Calculated properties

Compound, Symmetry, Case, Theory, Remark, Site-exchange energy for two neighboring atoms [eV]
Ba2Cr3As2O2, I4/mmm, "Ba–Cr antisite pair, charge: 0", r2SCAN, "ends as another defect, in which an exchanged atom lies far from the site that it was given", 3.75
C10H12Cl2CuN4O2, P-1, "N–O antisite pair, charge: 0", r2SCAN+rVV10, -, 2.78